r²SCAN gives Hf4RhGa3 in Pmm2 a mean Bader basin volume (Hf) of 15.5 Å³, a mean Bader basin volume (Rh) of 23.6 Å³ and a mean Bader basin volume (Ga) of 20.5 Å³. r²SCAN predicts that tetragonal Ca2IrPt3Al4 in P-4m2 has a shear modulus of 40.4 GPa, a Young's modulus of 109 GPa, a Poisson ratio of 0.35, a density of 8.71 g/cm³, a hydrostatic bulk modulus of 121 GPa and a universal anisotropy index of 0.17.